rhombohedral Ga7 N1 P6 (R3m, rhombohedral) was studied in vdW-DF2 (remark: doubtful: it includes the strain energy of another functional's geometry), where its formation energy from the elements equals -0.27 eV per atom.

Within r2SCAN, antifluorite disodium selenide is found to have an electron-phonon contribution to the band gap temperature coefficient at 300 K (fixed lattice) of -0.78 meV/K, a zero-point vibrational correction to the bandgap without lattice expansion of -183 meV and a constant-volume vibrational band-gap renormalisation at 300 K of -339 meV.

rhombohedral barium fluorotitanate (BaTiF₆) (R-3m, rhombohedral) was studied in HSE06+BSE, where its lowest direct exciton binding energy equals 3.022 eV, its first bright exciton energy EX equals 4.464 eV and its refractive index at 589 nm including excitonic effects equals 1.703.

Within AM05, tetragonal Cu2 Hg1 S4 Ti1 (I-42m, tetragonal) is found to have a wavenumber of the lowest-lying optical phonon at the Brillouin zone centre (negative if imaginary) of 41.17 1/cm.